Q: What does r2SCAN give for Ca<sub>5</sub>Al<sub>2</sub>P<sub>6</sub> (space group Pbam, no. 55) (at T = 300 K)?
A: The frequency below which heat is carried in 100 nm grains (50%) is 90 cm-1 and the frequency below which heat is carried in 100 nm grains (90%) is 195 cm-1.